## Er2O6W (No. 13)
r2SCAN results
shear modulus: 85.9 GPa
Young's modulus: 222 GPa
Poisson ratio: 0.29
density: 9.38 g/cm³
hydrostatic bulk modulus: 176 GPa
universal anisotropy index: 0.18

## Cd2MgO3SZn (No. 6), under uniaxial strain of +1.6% in the [010] direction, other dimensions fixed
r2SCAN+rVV10 results
calculated smallest direct gap: 0.952 eV

## tetragonal AlPt3 (No. 127), substitutional sodium impurity at the platinum site (Na(Pt)) (site 3 of 3), 8.33% Na doping
r2SCAN results
lattice constant a: 5.469 Å
lattice constant c: 7.967 Å
change in volume per atom: 0.975 %

## AgCoMg2Zn2 (No. 12)
LDA results
density of states within about 0.2 eV of the Fermi level: 0.440 states/eV per atom

## S2Se2SnZr (No. 44)
PET-OMAD-S (machine-learned potential) results
shear modulus (Hill average): 21.59 GPa
Young's modulus (Hill average): 54.22 GPa
Poisson's ratio (Hill average): 0.256
longitudinal speed of sound in a polycrystal: 3.663 km/s
transverse speed of sound in a polycrystal: 2.099 km/s
elastic Debye temperature: 239.3 K

## NiPd2Cu2 (C2/m)
r2SCAN results
quadrupole coupling size (Pd): 43.9 MHz
highest NQR line (Pd): 13.0 MHz
field gradient Vzz (Cu): 0.57 ×10²¹ V/m²
field gradient's asymmetry (Cu): 0.63
quadrupole coupling size (Cu): 3.06 MHz
highest NQR line (Cu): 1.63 MHz

## TaMo (C2/m)
PBEsol results
volume: 16.4 Å³/atom

## CoORbSe (No. 4)
r2SCAN+rVV10 results
energy above hull: 209 meV/atom
cohesive energy: 3.84 eV/atom
density: 4.16 g/cm³

## Pt12WZn3 (No. 123)
r2SCAN results
formation energy: -0.36 eV/atom

## C20H12F4N2 (No. 14)
r2SCAN+rVV10 results
energy above hull: 339 meV/atom
cohesive energy: 5.32 eV/atom
density: 1.64 g/cm³

## (101) O4Pd2Y surface (No. 88)
r2SCAN results
surface energy: 1.62 J/m2

## Al3Ru2Ti (No. 123)
rSCAN results
density of states within about 0.2 eV of the Fermi level: 0.616 states/eV per atom